DFT results

1. MoAlLaO6 in P312, #149: HSE calculated min. direct gap 3.66 eV, calculated band gap including spin-orbit coupling 3.65 eV
2. LiNaSiB3 in P-3m1, #164: HSE calculated min. direct gap 2.27 eV